First-principles data

When Co3Zn (No. 225) is calculated with r2SCAN, the formation enthalpy is 0.03 eV per atom.
We ran r2SCAN on MoSc8 (No. 139) and found that its formation enthalpy is 0.14 eV per atom.
When LaBiO3 (P21/c) is calculated with r²SCAN shifted to the HSE06 gap, the direct absorption edge (α = 1 μm⁻¹) is 3.41 eV, the theoretical absorption onset energy minus bandgap is 0.48 eV, the direct absorption edge (α = 10 μm⁻¹) is 3.95 eV, the α_dir(589 nm) is 0.00 per μm and the theoretical maximum power conversion efficiency of a 0.5 μm thick solar cell from direct absorption is 1.6 %.
When the (102) facet of BaLa2O5Zn (No. 140) (terminated by La over O, from the bulk band edges) is calculated with r2SCAN, the surface electron affinity (EA) is 0.51 eV.
When Ca3IrO6Sr (No. 5) is calculated with r2SCAN, the mean combined spin moment of each Ir atom and the polarization it induces is 1 Bohr magnetons.
When Ga2Li2NiPdTi2 (No. 115) is calculated with r2SCAN, the conduction-band effective mass is 1.80 mₑ.
We ran LDA on Al2C2FeV3 (No. 156) ((0001)-plane biaxial strain: +2%) and found that its density of states within about 0.2 eV of the Fermi energy is 0.540 states/eV per atom, its spin polarization near the Fermi level is -20.21 % and its largest local spin magnetic moment μ_spin is 1.463 Bohr magnetons.
We ran PBEsol on rhombohedral potassium niobium oxide (No. 160) (+2% equibiaxial strain in (10-10), other strain components zero) and found that its theoretical electronic band gap is 2.34 eV.